With MACE-MPA-0 (machine-learned potential), we obtain for VCr in C2/c a unit cell volume (Z = 4) of 99.53 Å³ and a volume per atom of 12.44 Å³.